DFT results

When RhSe [Cmcm] is calculated with r²SCAN+rVV10, the orbital-resolved DOS at EF for Rh 4d (eV⁻¹ per Rh atom) is 0.94 and the orbital-resolved DOS at EF for Se 4p (eV⁻¹ per Se atom) is 0.68.
When SrCaAu2In4 [Amm2] is calculated with r2SCAN meta-GGA, the orbital-resolved DOS at EF for Sr 4d (eV⁻¹ per Sr atom) is 0.35, the orbital-resolved DOS at EF for Ca 3d (eV⁻¹ per Ca atom) is 0.29, the orbital-resolved DOS at EF for Au 5d (eV⁻¹ per Au atom) is 0.049, the orbital-resolved DOS at EF for In 5s (eV⁻¹ per In atom) is 0.050 and the orbital-resolved DOS at EF for In 5p (eV⁻¹ per In atom) is 0.29.
When Y5AuIn4 [P4/mmm] is calculated with r2SCAN meta-GGA, the orbital-resolved DOS at EF for Y 4d (eV⁻¹ per Y atom) is 0.82, the orbital-resolved DOS at EF for Au 5d (eV⁻¹ per Au atom) is 0.13, the orbital-resolved DOS at EF for In 5s (eV⁻¹ per In atom) is 0.041 and the orbital-resolved DOS at EF for In 5p (eV⁻¹ per In atom) is 0.28.
When In2Te3 (indium(III) telluride) [C2/m] is calculated with r²SCAN+rVV10, the orbital-resolved DOS at EF for In 5s (eV⁻¹ per In atom) is 0.019, the orbital-resolved DOS at EF for In 5p (eV⁻¹ per In atom) is 0.009, the orbital-resolved DOS at EF for Te 5s (eV⁻¹ per Te atom) is 0.002 and the orbital-resolved DOS at EF for Te 5p (eV⁻¹ per Te atom) is 0.21.
We ran r2SCAN meta-GGA on MnPdCu6 [P-6m2] and found that its orbital-resolved DOS at EF for Mn 3d (eV⁻¹ per Mn atom) is 0.41, its orbital-resolved DOS at EF for Pd 4d (eV⁻¹ per Pd atom) is 0.24 and its orbital-resolved DOS at EF for Cu 3d (eV⁻¹ per Cu atom) is 0.11.
We ran r2SCAN meta-GGA on YZr4S8 [R-3m] and found that its orbital-resolved DOS at EF for Y 4d (eV⁻¹ per Y atom) is 0.31, its orbital-resolved DOS at EF for Zr 4d (eV⁻¹ per Zr atom) is 0.73 and its orbital-resolved DOS at EF for S 3p (eV⁻¹ per S atom) is 0.091.
We ran r2SCAN meta-GGA on Ag3AuSe3 [P-1] and found that its orbital-resolved DOS at EF for Ag 4d (eV⁻¹ per Ag atom) is 0.14, its orbital-resolved DOS at EF for Au 5d (eV⁻¹ per Au atom) is 0.30 and its orbital-resolved DOS at EF for Se 4p (eV⁻¹ per Se atom) is 0.68.
We ran r2SCAN meta-GGA on Mg2Ni5B2As [P4/mbm] and found that its orbital-resolved DOS at EF for Ni 3d (eV⁻¹ per Ni atom) is 0.54, its orbital-resolved DOS at EF for B 2p (eV⁻¹ per B atom) is 0.39, its orbital-resolved DOS at EF for As 4s (eV⁻¹ per As atom) is 0.047 and its orbital-resolved DOS at EF for As 4p (eV⁻¹ per As atom) is 0.28.